Calculated properties

BaPd6Ag6 [Immm] by r2SCAN → cell volume V 472.7 Å³, number of atoms in the cell 26
AsNbO4 [Pna21] by MACE-MPA-0 (machine-learned potential) → cell volume V (24 atoms) 344.2 Å³
In2SnI8 [C2/m] by r2SCAN+rVV10 → cell volume V 955.5 Å³, number of formula units Z 2
Sn(NH3)2Br2 [C2] by r2SCAN → cell volume V (Z = 2) 348.7 Å³, volume per atom 15.85 Å³